First-principles data

DFT-PBE run on Y2CoAlO6 in P21/c finished: modulus of elasticity in shear = 100 GPa, Young's modulus = 256 GPa
DFT-r2SCAN run on thiospinel CuIr2S4 in Fd-3m finished: modulus of elasticity in shear = 50 GPa, Young's modulus = 133 GPa